crystal & symmetry & case & functional & remark & result \\
\hline
Ba2AlSbO6 & No. 225 & p-type carriers & HSE06 with spin–orbit coupling & - & 600 K Seebeck coefficient when doped to 1e+18 carriers per cubic centimeter 800 uV/K; 600 K Seebeck coefficient when doped to 1e+19 carriers per cubic centimeter 602 uV/K; 600 K Seebeck coefficient when doped to 1e+20 carriers per cubic centimeter 404 uV/K; 600 K Seebeck coefficient when doped to 1e+21 carriers per cubic centimeter 210 uV/K \\
NaCl-type samarium bismuthide & - & n-type carriers & r2SCAN with spin–orbit coupling & The undoped crystal's own electrons and holes change the coefficient by 10 μV/K or more up to 10²¹ per cm³ at 300 K, up to 10²¹ at 600 K and up to 10²¹ at 900 K, and the second set's often at heavier doping and lower temperature too. Those values hang on the overlap, and on giving electrons and holes the same relaxation time. r2SCAN can close a real gap. In the DFT code and without spin-orbit coupling, HSE06 gives these bands no gap & 600 K Seebeck coefficient when doped to 1e+18 carriers per cubic centimeter -17 uV/K; 600 K Seebeck coefficient when doped to 1e+19 carriers per cubic centimeter -17 uV/K; 600 K Seebeck coefficient when doped to 1e+20 carriers per cubic centimeter -17 uV/K; 600 K Seebeck coefficient when doped to 1e+21 carriers per cubic centimeter -20 uV/K \\
3R-molybdenum sulfide selenide & No. 160 & n-type carriers & r2SCAN with spin–orbit coupling & The undoped crystal's own electrons and holes change the coefficient by 10 μV/K or more up to 10¹⁸ per cm³ at 900 K, and the second set's often at heavier doping and lower temperature too. Those values hang on the gap, and on giving electrons and holes the same relaxation time. r2SCAN usually makes a gap too narrow. HSE06 gives these bands a gap of 1.33 eV & 600 K Seebeck coefficient when doped to 1e+18 carriers per cubic centimeter -730 uV/K; 600 K Seebeck coefficient when doped to 1e+19 carriers per cubic centimeter -533 uV/K; 600 K Seebeck coefficient when doped to 1e+20 carriers per cubic centimeter -337 uV/K; 600 K Seebeck coefficient when doped to 1e+21 carriers per cubic centimeter -157 uV/K \\
RbNdTa2O7 & No. 123 & n-type carriers & r2SCAN with spin–orbit coupling & - & 600 K Seebeck coefficient when doped to 1e+18 carriers per cubic centimeter -544 uV/K; 600 K Seebeck coefficient when doped to 1e+19 carriers per cubic centimeter -346 uV/K; 600 K Seebeck coefficient when doped to 1e+20 carriers per cubic centimeter -158 uV/K; 600 K Seebeck coefficient when doped to 1e+21 carriers per cubic centimeter -41 uV/K \\
low-temperature argyrodite Li6AsS5I & - & p-type carriers & HSE06 with spin–orbit coupling & - & 600 K Seebeck coefficient when doped to 1e+18 carriers per cubic centimeter 678 uV/K; 600 K Seebeck coefficient when doped to 1e+19 carriers per cubic centimeter 480 uV/K; 600 K Seebeck coefficient when doped to 1e+20 carriers per cubic centimeter 286 uV/K; 600 K Seebeck coefficient when doped to 1e+21 carriers per cubic centimeter 110 uV/K \\
Sr2Pb & Pnma & holes & HSE06 with spin–orbit coupling & - & 600 K Seebeck coefficient when doped to 1e+18 carriers per cubic centimeter -66 uV/K; 600 K Seebeck coefficient when doped to 1e+19 carriers per cubic centimeter 223 uV/K; 600 K Seebeck coefficient when doped to 1e+20 carriers per cubic centimeter 143 uV/K; 600 K Seebeck coefficient when doped to 1e+21 carriers per cubic centimeter 39 uV/K \\
FeSi-type osmium monosilicide & No. 198 & p-type carriers & r2SCAN with spin–orbit coupling & The undoped crystal's own electrons and holes change the coefficient by 10 μV/K or more up to 10¹⁸ per cm³ at 300 K, up to 10²⁰ at 600 K and up to 10²⁰ at 900 K, and the second set's often at heavier doping and lower temperature too. Those values hang on the gap, and on giving electrons and holes the same relaxation time. HSE06 gives these bands a gap of 0.77 eV & 600 K Seebeck coefficient when doped to 1e+18 carriers per cubic centimeter 67 uV/K; 600 K Seebeck coefficient when doped to 1e+19 carriers per cubic centimeter 126 uV/K; 600 K Seebeck coefficient when doped to 1e+20 carriers per cubic centimeter 250 uV/K; 600 K Seebeck coefficient when doped to 1e+21 carriers per cubic centimeter 106 uV/K \\
3R-MoS2 & R3m & holes & HSE06 with spin–orbit coupling & - & 600 K Seebeck coefficient when doped to 1e+18 carriers per cubic centimeter 537 uV/K; 600 K Seebeck coefficient when doped to 1e+19 carriers per cubic centimeter 340 uV/K; 600 K Seebeck coefficient when doped to 1e+20 carriers per cubic centimeter 157 uV/K; 600 K Seebeck coefficient when doped to 1e+21 carriers per cubic centimeter 50 uV/K \\
CdP4 & P21/c & electrons & HSE06 with spin–orbit coupling & - & 600 K Seebeck coefficient when doped to 1e+18 carriers per cubic centimeter -582 uV/K; 600 K Seebeck coefficient when doped to 1e+19 carriers per cubic centimeter -386 uV/K; 600 K Seebeck coefficient when doped to 1e+20 carriers per cubic centimeter -201 uV/K; 600 K Seebeck coefficient when doped to 1e+21 carriers per cubic centimeter -67 uV/K \\
La6UO12 & R-3 & electrons & HSE06 with spin–orbit coupling & The electrons are so heavy that they may hop rather than move in bands, which the calculation assumes & 600 K Seebeck coefficient when doped to 1e+18 carriers per cubic centimeter -749 uV/K; 600 K Seebeck coefficient when doped to 1e+19 carriers per cubic centimeter -551 uV/K; 600 K Seebeck coefficient when doped to 1e+20 carriers per cubic centimeter -351 uV/K; 600 K Seebeck coefficient when doped to 1e+21 carriers per cubic centimeter -139 uV/K \\
barium pentatitanate (BaTi5O11) & No. 14 & n-type carriers & HSE06 & - & 600 K Seebeck coefficient when doped to 1e+18 carriers per cubic centimeter -694 uV/K; 600 K Seebeck coefficient when doped to 1e+19 carriers per cubic centimeter -496 uV/K; 600 K Seebeck coefficient when doped to 1e+20 carriers per cubic centimeter -300 uV/K; 600 K Seebeck coefficient when doped to 1e+21 carriers per cubic centimeter -120 uV/K \\
calcium carbonate (CaCO3) & No. 150 & n-type carriers & HSE06 with spin–orbit coupling & - & 600 K Seebeck coefficient when doped to 1e+18 carriers per cubic centimeter -667 uV/K; 600 K Seebeck coefficient when doped to 1e+19 carriers per cubic centimeter -469 uV/K; 600 K Seebeck coefficient when doped to 1e+20 carriers per cubic centimeter -278 uV/K; 600 K Seebeck coefficient when doped to 1e+21 carriers per cubic centimeter -123 uV/K \\
D024 HfPt3 & P63/mmc & holes & r2SCAN with spin–orbit coupling & The undoped crystal's own electrons and holes change the coefficient by 10 μV/K or more up to 10²⁰ per cm³ at 300 K, up to 10²¹ at 600 K and up to 10²¹ at 900 K, and the second set's often at heavier doping and lower temperature too. Those values, of which some even have their sign reversed, hang on the overlap, and on giving electrons and holes the same relaxation time. HSE06 gives these bands no gap & 600 K Seebeck coefficient when doped to 1e+18 carriers per cubic centimeter -10 uV/K; 600 K Seebeck coefficient when doped to 1e+19 carriers per cubic centimeter -10 uV/K; 600 K Seebeck coefficient when doped to 1e+20 carriers per cubic centimeter -8 uV/K; 600 K Seebeck coefficient when doped to 1e+21 carriers per cubic centimeter 31 uV/K \\
strontium pyrotantalate (Sr2Ta2O7) & No. 36 & p-type carriers & HSE06 with spin–orbit coupling & - & 600 K Seebeck coefficient when doped to 1e+18 carriers per cubic centimeter 772 uV/K; 600 K Seebeck coefficient when doped to 1e+19 carriers per cubic centimeter 573 uV/K; 600 K Seebeck coefficient when doped to 1e+20 carriers per cubic centimeter 376 uV/K; 600 K Seebeck coefficient when doped to 1e+21 carriers per cubic centimeter 186 uV/K \\
cubic barium zirconate & No. 221 & n-type carriers & HSE06 with spin–orbit coupling & - & 600 K Seebeck coefficient when doped to 1e+18 carriers per cubic centimeter -626 uV/K; 600 K Seebeck coefficient when doped to 1e+19 carriers per cubic centimeter -429 uV/K; 600 K Seebeck coefficient when doped to 1e+20 carriers per cubic centimeter -240 uV/K; 600 K Seebeck coefficient when doped to 1e+21 carriers per cubic centimeter -91 uV/K \\
K2CaV2O7 & No. 2 & n-type carriers & r2SCAN with spin–orbit coupling & The electrons are so heavy that they may hop rather than move in bands, which the calculation assumes & 600 K Seebeck coefficient when doped to 1e+18 carriers per cubic centimeter -802 uV/K; 600 K Seebeck coefficient when doped to 1e+19 carriers per cubic centimeter -603 uV/K; 600 K Seebeck coefficient when doped to 1e+20 carriers per cubic centimeter -404 uV/K; 600 K Seebeck coefficient when doped to 1e+21 carriers per cubic centimeter -205 uV/K \\
In3SiF7 & No. 8 & p-type carriers & r2SCAN with spin–orbit coupling & - & 600 K Seebeck coefficient when doped to 1e+18 carriers per cubic centimeter 703 uV/K; 600 K Seebeck coefficient when doped to 1e+19 carriers per cubic centimeter 505 uV/K; 600 K Seebeck coefficient when doped to 1e+20 carriers per cubic centimeter 306 uV/K; 600 K Seebeck coefficient when doped to 1e+21 carriers per cubic centimeter 112 uV/K \\
NaLaTiO4 & P4/nmm & holes & r2SCAN with spin–orbit coupling & The holes are so heavy that they may hop rather than move in bands, which the calculation assumes & 600 K Seebeck coefficient when doped to 1e+18 carriers per cubic centimeter 855 uV/K; 600 K Seebeck coefficient when doped to 1e+19 carriers per cubic centimeter 657 uV/K; 600 K Seebeck coefficient when doped to 1e+20 carriers per cubic centimeter 458 uV/K; 600 K Seebeck coefficient when doped to 1e+21 carriers per cubic centimeter 259 uV/K \\
BaCd2Ge2 & No. 139 & p-type carriers & r2SCAN with spin–orbit coupling & The undoped crystal's own electrons and holes change the coefficient by 10 μV/K or more up to 10²¹ per cm³ at 300 K, up to 10²¹ at 600 K and up to 10²¹ at 900 K, and the second set's often at heavier doping and lower temperature too. Those values, of which some even have their sign reversed, hang on the overlap, and on giving electrons and holes the same relaxation time. r2SCAN can close a real gap & 600 K Seebeck coefficient when doped to 1e+18 carriers per cubic centimeter -2 uV/K; 600 K Seebeck coefficient when doped to 1e+19 carriers per cubic centimeter -1 uV/K; 600 K Seebeck coefficient when doped to 1e+20 carriers per cubic centimeter 1 uV/K; 600 K Seebeck coefficient when doped to 1e+21 carriers per cubic centimeter 10 uV/K \\
BaSrAs6 & No. 8 & n-type carriers & r2SCAN with spin–orbit coupling & The undoped crystal's own electrons and holes change the coefficient by 10 μV/K or more up to 10²⁰ per cm³ at 300 K, up to 10²⁰ at 600 K and up to 10²⁰ at 900 K, and the second set's often at heavier doping and lower temperature too. Those values, of which some even have their sign reversed, hang on the overlap, and on giving electrons and holes the same relaxation time. r2SCAN can close a real gap. HSE06 gives these bands a gap of 0.03 eV & 600 K Seebeck coefficient when doped to 1e+18 carriers per cubic centimeter 2 uV/K; 600 K Seebeck coefficient when doped to 1e+19 carriers per cubic centimeter 0 uV/K; 600 K Seebeck coefficient when doped to 1e+20 carriers per cubic centimeter -28 uV/K; 600 K Seebeck coefficient when doped to 1e+21 carriers per cubic centimeter -70 uV/K \\
CuIn2PSe2 & No. 119 & n-type carriers & r2SCAN with spin–orbit coupling & The undoped crystal's own electrons and holes change the coefficient by 10 μV/K or more up to 10¹⁸ per cm³ at 600 K and up to 10¹⁹ at 900 K, and the second set's often at heavier doping and lower temperature too. Those values hang on the gap, and on giving electrons and holes the same relaxation time. r2SCAN usually makes a gap too narrow & 600 K Seebeck coefficient when doped to 1e+18 carriers per cubic centimeter -110 uV/K; 600 K Seebeck coefficient when doped to 1e+19 carriers per cubic centimeter -94 uV/K \\
KPrO2 & R-3m & electrons & HSE06 & - & 600 K Seebeck coefficient when doped to 1e+18 carriers per cubic centimeter -638 uV/K; 600 K Seebeck coefficient when doped to 1e+19 carriers per cubic centimeter -441 uV/K; 600 K Seebeck coefficient when doped to 1e+20 carriers per cubic centimeter -247 uV/K; 600 K Seebeck coefficient when doped to 1e+21 carriers per cubic centimeter -90 uV/K \\
C6H8Cl2N2O2Zn & No. 7 & p-type carriers & HSE06 with spin–orbit coupling & The holes are so heavy that they may hop rather than move in bands, which the calculation assumes & 600 K Seebeck coefficient when doped to 1e+18 carriers per cubic centimeter 770 uV/K; 600 K Seebeck coefficient when doped to 1e+19 carriers per cubic centimeter 571 uV/K; 600 K Seebeck coefficient when doped to 1e+20 carriers per cubic centimeter 372 uV/K; 600 K Seebeck coefficient when doped to 1e+21 carriers per cubic centimeter 167 uV/K \\
germanium(IV) sulfate (Ge(SO4)2) & No. 15 & n-type carriers & r2SCAN with spin–orbit coupling & - & 600 K Seebeck coefficient when doped to 1e+18 carriers per cubic centimeter -613 uV/K; 600 K Seebeck coefficient when doped to 1e+19 carriers per cubic centimeter -416 uV/K; 600 K Seebeck coefficient when doped to 1e+20 carriers per cubic centimeter -228 uV/K; 600 K Seebeck coefficient when doped to 1e+21 carriers per cubic centimeter -91 uV/K \\
Ca2HfO4 & No. 55 & p-type carriers & r2SCAN with spin–orbit coupling & - & 600 K Seebeck coefficient when doped to 1e+18 carriers per cubic centimeter 763 uV/K; 600 K Seebeck coefficient when doped to 1e+19 carriers per cubic centimeter 565 uV/K; 600 K Seebeck coefficient when doped to 1e+20 carriers per cubic centimeter 368 uV/K; 600 K Seebeck coefficient when doped to 1e+21 carriers per cubic centimeter 179 uV/K \\
Mg2ScSbO6 & No. 146 & p-type carriers & HSE06 with spin–orbit coupling & - & 600 K Seebeck coefficient when doped to 1e+18 carriers per cubic centimeter 867 uV/K; 600 K Seebeck coefficient when doped to 1e+19 carriers per cubic centimeter 669 uV/K; 600 K Seebeck coefficient when doped to 1e+20 carriers per cubic centimeter 470 uV/K; 600 K Seebeck coefficient when doped to 1e+21 carriers per cubic centimeter 274 uV/K \\
BiSiTe3 & R-3 & electrons & HSE06 with spin–orbit coupling & - & 600 K Seebeck coefficient when doped to 1e+18 carriers per cubic centimeter -366 uV/K; 600 K Seebeck coefficient when doped to 1e+19 carriers per cubic centimeter -218 uV/K; 600 K Seebeck coefficient when doped to 1e+20 carriers per cubic centimeter -110 uV/K \\
Y2Cu2O2TeSe & No. 99 & p-type carriers & r2SCAN with spin–orbit coupling & - & 600 K Seebeck coefficient when doped to 1e+18 carriers per cubic centimeter 658 uV/K; 600 K Seebeck coefficient when doped to 1e+19 carriers per cubic centimeter 462 uV/K; 600 K Seebeck coefficient when doped to 1e+20 carriers per cubic centimeter 281 uV/K; 600 K Seebeck coefficient when doped to 1e+21 carriers per cubic centimeter 134 uV/K \\
silver indium telluride (AgInTe2) & No. 115 & n-type carriers & r2SCAN with spin–orbit coupling & The undoped crystal's own electrons and holes change the coefficient by 10 μV/K or more up to 10¹⁸ per cm³ at 600 K and up to 10¹⁹ at 900 K, and the second set's often at heavier doping and lower temperature too. Those values hang on the gap, and on giving electrons and holes the same relaxation time. r2SCAN usually makes a gap too narrow. HSE06 gives these bands a gap of 0.45 eV & 600 K Seebeck coefficient when doped to 1e+18 carriers per cubic centimeter -142 uV/K; 600 K Seebeck coefficient when doped to 1e+19 carriers per cubic centimeter -143 uV/K; 600 K Seebeck coefficient when doped to 1e+20 carriers per cubic centimeter -96 uV/K \\
Ge3Te2Se & No. 164 & n-type carriers & r2SCAN with spin–orbit coupling & The undoped crystal's own electrons and holes change the coefficient by 10 μV/K or more up to 10¹⁸ per cm³ at 300 K, up to 10¹⁹ at 600 K and up to 10²⁰ at 900 K, and the second set's often at heavier doping and lower temperature too. Those values, of which some even have their sign reversed, hang on the gap, and on giving electrons and holes the same relaxation time. r2SCAN usually makes a gap too narrow. HSE06 gives these bands a gap of 0.29 eV & 600 K Seebeck coefficient when doped to 1e+18 carriers per cubic centimeter 43 uV/K; 600 K Seebeck coefficient when doped to 1e+19 carriers per cubic centimeter -155 uV/K; 600 K Seebeck coefficient when doped to 1e+20 carriers per cubic centimeter -245 uV/K; 600 K Seebeck coefficient when doped to 1e+21 carriers per cubic centimeter -132 uV/K \\
MgPt3O6 & No. 65 & n-type carriers & r2SCAN with spin–orbit coupling & The undoped crystal's own electrons and holes change the coefficient by 10 μV/K or more up to 10²⁰ per cm³ at 600 K and up to 10²⁰ at 900 K, and the second set's often at heavier doping and lower temperature too. Those values, of which some even have their sign reversed, hang on the gap, and on giving electrons and holes the same relaxation time. r2SCAN usually makes a gap too narrow. HSE06 gives these bands a gap of 1.21 eV & 600 K Seebeck coefficient when doped to 1e+18 carriers per cubic centimeter 309 uV/K; 600 K Seebeck coefficient when doped to 1e+19 carriers per cubic centimeter 38 uV/K; 600 K Seebeck coefficient when doped to 1e+20 carriers per cubic centimeter -381 uV/K; 600 K Seebeck coefficient when doped to 1e+21 carriers per cubic centimeter -205 uV/K \\
InSeS & P21/c & electrons & HSE06 with spin–orbit coupling & - & 600 K Seebeck coefficient when doped to 1e+18 carriers per cubic centimeter -570 uV/K; 600 K Seebeck coefficient when doped to 1e+19 carriers per cubic centimeter -373 uV/K; 600 K Seebeck coefficient when doped to 1e+20 carriers per cubic centimeter -186 uV/K; 600 K Seebeck coefficient when doped to 1e+21 carriers per cubic centimeter -48 uV/K \\